Simulation summary

When Cu2ZnGeTe2S2 [No. 5] is calculated with hybrid DFT (HSE06), the lattice thermal conductivity in its best direction at 300 K by the Boltzmann equation in HSE06 is 5.54 W/(m K).

We ran hybrid DFT (HSE06) on hexagonal La2O3 [P-3m1] (temperature: 300) and found that its lattice thermal conductivity in its best direction at 300 K by the Boltzmann equation in HSE06 is 3.34 W/(m K), its mean lattice thermal conductivity with one isotope of each element at 300 K by the Boltzmann equation in HSE06 is 3.26 W/(m K), its share of the heat-carrying phonons' scattering that is by four-phonon collisions at 300 K by the Boltzmann equation in HSE06 is 20.3 %, its free path beyond which half of the heat is carried at 300 K by the Boltzmann equation in HSE06 is 7.8 nm, its lattice thermal conductivity along a at 300 K by the Boltzmann equation in HSE06 is 3.34 W/(m K) and its lattice thermal conductivity along b at 300 K by the Boltzmann equation in HSE06 is 3.34 W/(m K).